Simulation summary

orthorhombic MoGa<sub>2</sub> in Cmcm by r2SCAN+rVV10 -> ρ<sub>calc</sub> 8.71 g/cm3, energy relative to competing phases -30 meV/atom, crystal binding energy relative to isolated atoms 4.21 eV/atom, Fermi-level density of states 0.28 per eV per atom
monoclinic Ti<sub>5</sub>S<sub>8</sub> in Cm by r2SCAN+rVV10 -> ρ<sub>calc</sub> 3.50 g/cm3
orthorhombic SnSe in Pbca by DFT-r2SCAN -> ρ<sub>calc</sub> 5.54 g/cm3, energy relative to competing phases 23 meV/atom, crystal binding energy relative to isolated atoms 3.33 eV/atom [measured: SnSe (Pnma): cohesive energy = 619 kJ/mol (heats of formation); SnSe (orthorhombic distorted rock salt, Pnma): density = 6.18 g/cm³ (300 K)]
monoclinic Na<sub>3</sub>BiZn<sub>2</sub>O<sub>6</sub> in C2/m by DFT-r2SCAN -> ρ<sub>calc</sub> 6.04 g/cm3, energy relative to competing phases 2 meV/atom, crystal binding energy relative to isolated atoms 3.69 eV/atom